First-principles data

[r2SCAN meta-GGA] MgFeRuP2 (I-4m2), 99Ru Mössbauer spectrum: δ(Ru) relative to metallic Ru = -0.30 mm/s, e²qQ for Ru = 0.13 mm/s, V_zz(Ru) = 1.69 ×10²¹ V/m², η of the EFG at Ru = 0.86
[r2SCAN meta-GGA] VRuIrPt (Pmmm), 99Ru Mössbauer spectrum: δ(Ru) relative to metallic Ru = -0.14 mm/s, e²qQ for Ru = -0.19 mm/s, V_zz(Ru) = -2.48 ×10²¹ V/m², η of the EFG at Ru = 0.53
[r2SCAN meta-GGA] LiCa2RuO6 (P21/c), 99Ru Mössbauer spectrum: δ(Ru) relative to metallic Ru = 0.57 mm/s, e²qQ for Ru = 0.27 mm/s, V_zz(Ru) = 3.55 ×10²¹ V/m², η of the EFG at Ru = 0.41
[r2SCAN+rVV10] RuBr4F6 (P21/c), 99Ru Mössbauer spectrum: δ(Ru) relative to metallic Ru = 0.06 mm/s, e²qQ for Ru = -0.35 mm/s, V_zz(Ru) = -4.58 ×10²¹ V/m², η of the EFG at Ru = 0.45
[r2SCAN meta-GGA] La8RuPd2 (C2/m), 99Ru Mössbauer spectrum: δ(Ru) relative to metallic Ru = 0.38 mm/s